When Ti2NiPdSn2 in Pm is calculated with DFT-r2SCAN, the calculated least direct gap with spin-orbit coupling is 0.42 eV.

We ran r2SCAN+rVV10 on SiI<sub>2</sub>Br in C2/m, #12 and found that its calculated least direct gap with spin-orbit coupling is 3.23 eV.

When TlSrCdBr5 in C2/c is calculated with r2SCAN+rVV10, the calculated least direct gap with spin-orbit coupling is 3.92 eV.

When Y3InTe6 in Cmc21 is calculated with r2SCAN+rVV10, the calculated least direct gap with spin-orbit coupling is 1.07 eV.

When RaP3 in C2/m is calculated with r2SCAN+rVV10, the calculated least direct gap with spin-orbit coupling is 0.95 eV.

We ran r2SCAN+rVV10 on triclinic AuN2Te in P-1 and found that its calculated least direct gap with spin-orbit coupling is 1.47 eV.

We ran r2SCAN+rVV10 on K2BiScSe4 in P2/m and found that its calculated least direct gap with spin-orbit coupling is 1.63 eV.

We ran r2SCAN+rVV10 on C11H8Cl3HgN3O in P-1 and found that its calculated least direct gap with spin-orbit coupling is 1.92 eV.

We ran r2SCAN+rVV10 on lithium indium hafnium bromide (LiInHfBr<sub>6</sub>) in P-31c, #163 and found that its calculated least direct gap with spin-orbit coupling is 2.24 eV.

We ran r2SCAN+rVV10 on cadmium zinc telluride (CdZn<sub>4</sub>Te<sub>5</sub>) in P3m1, #156 and found that its calculated least direct gap with spin-orbit coupling is 1.15 eV.

We ran r2SCAN+rVV10 on Ba3Bi2O in Pbam and found that its calculated least direct gap with spin-orbit coupling is 0.35 eV.

We ran r2SCAN+rVV10 on SbBO<sub>3</sub> in P-1, #2 and found that its calculated least direct gap with spin-orbit coupling is 3.44 eV.